r2SCAN+rVV10 predicts that K2CuTe2 (C2/m, no. 12) has a copper electric field gradient (V_zz) of 3.05 ×10²¹ V/m², a (V_xx − V_yy)/V_zz at the Cu site of 0.13, a magnitude of the Cu quadrupole coupling constant of 16.2 MHz and a highest pure quadrupole resonance frequency of copper of 8.14 MHz.